Calculated properties

| Compound | Space group | System | Functional | Remark | Result |
|---|---|---|---|---|---|
| α-germanium telluride | - | substitutional Sb impurity at the Ge site | DD-RSH-CAM | further charges may be stable | (+/0) charge transition level above the VBM 0.56 eV; (+/0) charge transition level below the CBM 0.00 eV |
| MoFe2P12 | Pbcn | substitutional S impurity at the P site, 8d site (0.2, 0.03, 0.5) | HSE06 | further charges may be stable | (+/0) charge transition level above the VBM 0.62 eV; (+/0) charge transition level below the CBM 0.01 eV |
| Ca3SeS2 | P-3m1 | interstitial Ca | HSE06 | further charges may be stable | (2+/+) charge transition level above the VBM 2.92 eV; (2+/+) charge transition level below the CBM 0.19 eV; (+/0) charge transition level above the VBM 3.06 eV; (+/0) charge transition level below the CBM 0.05 eV |
| cubic hafnium tungstate | - | substitutional Nb impurity at the Hf site | r2SCAN with HSE06 band edges | further charges may be stable | (+/0) charge transition level above the VBM 3.70 eV; (+/0) charge transition level below the CBM 1.74 eV; (0/−) charge transition level above the VBM 4.46 eV; (0/−) charge transition level below the CBM 0.98 eV; (−/2−) charge transition level above the VBM 5.11 eV; (−/2−) charge transition level below the CBM 0.33 eV |
| hafnium trisulfide (HfS3) | P21/m | substitutional F impurity at the S site, 2e (0.74, 0.25, 0.45) | HSE06 | further charges may be stable | (+/0) charge transition level above the VBM 1.87 eV; (+/0) charge transition level below the CBM 0.10 eV |
| orthorhombic lanthanum tantalate | - | substitutional Eu impurity at the La site | r2SCAN with HSE06 band edges | The perfect crystal gains by a distortion that a defect or a carrier set off in another calculation, so it is probably unstable at 0 K, and these numbers are for the undistorted form | (0/−) charge transition level above the VBM 3.48 eV; (0/−) charge transition level below the CBM 1.44 eV |
| BaGa(BO3)F2 | P63/m | substitutional N impurity at the O site | r2SCAN with HSE06 band edges | further charges may be stable | (3+/2+) charge transition level above the VBM 0.19 eV; (3+/2+) charge transition level below the CBM 7.02 eV; (2+/0) charge transition level above the VBM 1.21 eV; (2+/0) charge transition level below the CBM 6.00 eV; (0/−) charge transition level above the VBM 3.19 eV; (0/−) charge transition level below the CBM 4.02 eV |
| orthorhombic-I zirconia | Pbca | substitutional S impurity at the O site, on the 8c site with fractional coordinates (0.13, 0.71, 0.37) | HSE06 | further charges may be stable | (4+/2+) charge transition level above the VBM 1.74 eV; (4+/2+) charge transition level below the CBM 3.63 eV; (2+/0) charge transition level above the VBM 1.98 eV; (2+/0) charge transition level below the CBM 3.39 eV |
| CuMg2AlSe4 | I-42m | substitutional Be impurity at the Al site | r2SCAN with HSE06 band edges | - | (0/−) charge transition level above the VBM 0.91 eV; (0/−) charge transition level below the CBM 1.81 eV |
| Hf3ZrS8 | R-3m | substitutional Al impurity at the Hf site | HSE06 | - | (+/−) charge transition level above the VBM 0.35 eV; (+/−) charge transition level below the CBM 1.35 eV |
| iodine trichloride (ICl3) | P21/c | substitutional O impurity at the Cl site, 4e (0.25, 0.75, 0.3) | HSE06 | - | (+/0) charge transition level above the VBM 1.01 eV; (+/0) charge transition level below the CBM 1.88 eV; (0/−) charge transition level above the VBM 1.29 eV; (0/−) charge transition level below the CBM 1.60 eV |
| Al5As3S3 | Pmm2 | N on S's site, site 2h at 0.5 0.34 0.27 | r2SCAN with HSE06 band edges | further charges may be stable | (0/−) charge transition level above the VBM 0.64 eV; (0/−) charge transition level below the CBM 1.67 eV |